Calculated properties

We ran r2SCAN meta-GGA on orthorhombic RbBe4(BO3)3 in Pnma, orthorhombic and found that its distance to the next valence band is 0.00 eV. When monoclinic BiSnF5 in Cm, monoclinic is calculated with r2SCAN meta-GGA, the distance to the next valence band is 1.80 eV.